DFT results

Q: What does r2SCAN with HSE06 band edges give for S at the N position in Sr2OCN2 [R-3m, No. 166] (growth conditions giving the lowest defect formation energy) (remark: further charges may be stable)?
A: The defect formation energy of the +1 charge state for EF at the valence band edge is 1.56 eV, the defect formation energy of the 0 charge state for EF at the valence band edge is 4.48 eV and the defect formation energy of the -1 charge state for EF at the valence band edge is 7.18 eV.

Task: estimate the r²SCAN result for cubic ZrH2.
Answer: bare Drude plasma energy 3.25 eV, lowest plasmon excitation energy 10.92 eV, plasmonic figure of merit −ε′/ε″ at 633 nm 0.09, absorptance averaged over the solar spectrum in the opaque limit 46 %, visible light transmittance of a 10 nm film 28 % and ⟨ε2^inter⟩ (800–2500 nm) 29

Q: What does r²SCAN give for Ag2Mg3Sc2 [C2/m, No. 12]?
A: The DOS(EF) is 0.68 per eV per atom.

Q: What does r2SCAN+D4 give for GaSiAsSe [R3m]?
A: The incompressibility is 33 GPa.